Calculated properties

According to DFT (r2SCAN), HfZr4Cu [P4/mmm, tetragonal] has a mean atomic volume of 21.1 Å3/atom.